{"formula": "trigonal CaPtWO6", "sg": "P312", "case": "in the unit cell of SrPtWO6", "xc": "DFT (LDA)", "min. optical phonon freq. at Γ (imag. as negative) [cm⁻¹]": 108.6}